Formula & Space group & System & Method & Coefficient of the T-linear term in the electronic heat capacity [mJ/(mol K²)] & measured \\
\hline
Ti2Ag & I4/mmm & -0.75% uniaxial strain along [100] & PBEsol+DMFT & 5.265 & - \\
TiTaCr$_2$C$_4$ & R$\bar{3}$m, #166 & - & PBEsol+DMFT & 20.928 & - \\
Pd$_2$Al & - & thin film exposing the (001) face, about 15 Å thick & PBEsol+DMFT & 3.609 & - \\
CoVS$_3$ & P2$_1$/m, #11 & - & PBEsol+DMFT & 7.695 & - \\
HfV2N & P4/nmm & - & PBEsol+DMFT & 12.832 & - \\
LaRu$_2$Sb$_2$(101) surface & I4/mmm, #139 & 4.1 Å film & PBEsol+DMFT & 19.070 & - \\
Hf2MoSb & P4/mmm & - & PBEsol+DMFT & 7.048 & - \\
CuTi$_2$Sb$_3$ & P$\bar{4}$m2, #115 & +5.4% shear strain between [100] and [001] & PBEsol+DMFT & 14.982 & - \\
Ni$_3$Pt$_4$Cu & P4/mmm, #123 & - & PBEsol+DMFT & 52.448 & - \\
Co & Pm-3n & - & PBEsol+DMFT & 21.96 & Co (P63/mmc): Sommerfeld coefficient 4.73 mJ/(mol K²) (low-temperature specific heat) \\
Ni$_3$Pb & Pm$\bar{3}$m, #221 & on the lattice of Pt3Pb & PBEsol+DMFT & 12.584 & - \\
BaRu$_2$O$_6$ & P$\bar{3}$1m, #162 & - & PBEsol+DMFT & 10.890 & - \\
CoPt$_2$Ni & P4/mmm, #123 & - & PBEsol+DMFT & 61.28 & - \\
MgTiGa$_2$ & P4/mmm, #123 & - & PBEsol+DMFT & 4.332 & - \\
FeCoSi & Pnma, #62 & at 10 GPa & PBEsol+DMFT & 15.315 & - \\
CaCuO$_2$ & Cmmm, #65 & - & PBEsol+DMFT & 3.656 & - \\